Crystal & Space group & Functional & Result \\
\hline
Ta$_6$WAl & Pm$\bar{3}$, no. 200 & r2SCAN & rigidity modulus 84.7 GPa; tensile modulus 223 GPa; Poisson ratio 0.32; mass per unit volume 15.4 g cm⁻³; B 206 GPa; A^U 0.05 \\
Ca$_3$Y$_2$Sb$_3$O$_{14}$ & C2/m, no. 12 & r2SCAN & rigidity modulus 83.6 GPa; tensile modulus 211 GPa; Poisson ratio 0.26; mass per unit volume 5.13 g cm⁻³; B 143 GPa; A^U 0.23 \\
Hf$_4$FeCo$_3$ & I4/mmm, no. 139 & r2SCAN & rigidity modulus 84.0 GPa; tensile modulus 213 GPa; Poisson ratio 0.27; mass per unit volume 12.4 g cm⁻³; B 154 GPa; A^U 0.04 \\
PrMnSi & P4/nmm & r2SCAN & rigidity modulus 51.2 GPa; tensile modulus 124 GPa; Poisson ratio 0.21; mass per unit volume 5.78 g cm⁻³; B 72.2 GPa; A^U 0.31 \\
Ta$_2$NbW & P4/mmm, no. 123 & r2SCAN & rigidity modulus 50.9 GPa; tensile modulus 142 GPa; Poisson ratio 0.39; mass per unit volume 15.2 g cm⁻³; B 217 GPa; A^U 0.24 \\
CoPdTe4 & C2/m & r²SCAN+rVV10 & rigidity modulus 27.6 GPa; tensile modulus 71.1 GPa; Poisson ratio 0.29; mass per unit volume 7.94 g cm⁻³; B 50.3 GPa; A^U 1.4 \\
Ba$_2$GaNbO$_6$ & Fm$\bar{3}$m, no. 225 & r2SCAN & rigidity modulus 92.2 GPa; tensile modulus 234 GPa; Poisson ratio 0.27; mass per unit volume 6.76 g cm⁻³; B 169 GPa; A^U 0.48 \\
SrTl$_3$ & Pm$\bar{3}$m, no. 221 & r2SCAN & rigidity modulus 15.4 GPa; tensile modulus 40.0 GPa; Poisson ratio 0.30; mass per unit volume 9.61 g cm⁻³; B 33.1 GPa; A^U 0.28 \\
CsHf$_6$Si$_{10}$Te$_2$ & P$\bar{4}$m2, no. 115 & r2SCAN & rigidity modulus 66 GPa; tensile modulus 160 GPa \\
Fe$_2$Co$_5$Si & Pbam, no. 55 & r2SCAN & rigidity modulus 87.9 GPa; tensile modulus 230 GPa; Poisson ratio 0.31; mass per unit volume 8.21 g cm⁻³; B 200 GPa; A^U 2.1 \\
RhSbSe$_4$ & C2/m, no. 12 & r²SCAN+rVV10 & rigidity modulus 26.0 GPa; tensile modulus 64.3 GPa; Poisson ratio 0.24; mass per unit volume 6.34 g cm⁻³; B 31.0 GPa; A^U 4.1 \\
YIr2Al9 & I41/amd & r2SCAN & rigidity modulus 53.2 GPa; tensile modulus 140 GPa; Poisson ratio 0.32; mass per unit volume 6.07 g cm⁻³; B 127 GPa; A^U 0.10 \\
C9H11ClCuN6 & Pmn21 & r²SCAN+rVV10 & rigidity modulus 7.4 GPa; tensile modulus 19.5 GPa; Poisson ratio 0.32; mass per unit volume 1.74 g cm⁻³; B 14.3 GPa; A^U 4.3 \\
FeMoTe2 & P3m1 & r²SCAN+rVV10 & rigidity modulus 23.2 GPa; tensile modulus 59.0 GPa; Poisson ratio 0.27; mass per unit volume 7.28 g cm⁻³; B 33.8 GPa; A^U 4.0 \\
MgTi$_5$N$_6$ & C2/m, no. 12 & r2SCAN & rigidity modulus 201 GPa; tensile modulus 484 GPa; Poisson ratio 0.21; mass per unit volume 5.07 g cm⁻³; B 275 GPa; A^U 0.02 \\
shandite-type Ni$_3$In$_2$S$_2$ & - & r2SCAN & rigidity modulus 40.6 GPa; tensile modulus 105 GPa; Poisson ratio 0.30; mass per unit volume 6.94 g cm⁻³; B 86.6 GPa; A^U 0.45 \\
Y$_3$MnIn$_3$Ge$_2$ & P$\bar{6}$2m, no. 189 & r2SCAN & rigidity modulus 47.4 GPa; tensile modulus 118 GPa; Poisson ratio 0.24; mass per unit volume 6.70 g cm⁻³; B 75.9 GPa; A^U 0.22 \\
C$_9$H$_7$ClN$_2$S$_2$ & P2$_1$, no. 4 & r²SCAN+rVV10 & rigidity modulus 4.5 GPa; tensile modulus 11.7 GPa; Poisson ratio 0.32; mass per unit volume 1.61 g cm⁻³; B 10.5 GPa; A^U 2.8 \\
La$_4$N$_2$Se$_2$S & C2/m, no. 12 & r2SCAN & rigidity modulus 26.1 GPa; tensile modulus 67.9 GPa; Poisson ratio 0.30; mass per unit volume 5.79 g cm⁻³; B 56.8 GPa; A^U 1.8 \\
Fe$_7$Al & I4/mmm, no. 139 & r2SCAN & rigidity modulus 69 GPa \\
CaAg$_8$Bi$_3$ & P3m1, no. 156 & r2SCAN & rigidity modulus 17.3 GPa; tensile modulus 48.2 GPa; Poisson ratio 0.39; mass per unit volume 9.77 g cm⁻³; B 72.5 GPa; A^U 0.71 \\
Ni$_3$AuGa$_2$ & P4/mmm, no. 123 & r2SCAN & rigidity modulus 46.4 GPa; tensile modulus 128 GPa; Poisson ratio 0.38; mass per unit volume 11.3 g cm⁻³; B 179 GPa; A^U 5.2 \\
Sc$_{12}$MgAl$_3$ & P4/mmm, no. 123 & r2SCAN & rigidity modulus 41.2 GPa; tensile modulus 101 GPa; Poisson ratio 0.23; mass per unit volume 2.97 g cm⁻³; B 61.8 GPa; A^U 0.42 \\
MgHf$_3$S$_6$ & C2/m, no. 12 & r²SCAN+rVV10 & rigidity modulus 43 GPa; tensile modulus 105 GPa \\